When V2GaO4 (Fd-3m) is calculated with SevenNet-l3i5 (machine-learned potential), the cell volume V (Z = 8) is 616.8 Å³. When K2NaInAs2 (Ibam) is calculated with HSE06, the cell volume V (24 atoms) is 709.2 Å³. When TaNi2Al2Ge (I4/mmm) is calculated with HSE06, the cell volume V (24 atoms) is 319.4 Å³ and the volume per atom is 13.31 Å³. When La3CO2 (Immm) is calculated with r2SCAN, the cell volume V (12 atoms) is 220.8 Å³ and the volume per atom is 18.40 Å³. We ran PET-OMAD-S+D3(BJ) (machine-learned potential) on In3AlGa2P5Bi (Cm) and found that its cell volume V is 567.6 Å³ and its number of formula units Z is 2. We ran LDA on InGaAsBi (Pmm2) and found that its cell volume V is 115.9 Å³ and its number of atoms in the cell is 4. When BaTe6 (P21/m) is calculated with r²SCAN+rVV10, the cell volume V is 508.9 Å³ and the number of formula units Z is 2. We ran MACE-MPA-0 (machine-learned potential) on Sr2GeO4 (I4/mmm) and found that its cell volume V is 188.3 Å³ and its number of atoms in the cell is 14.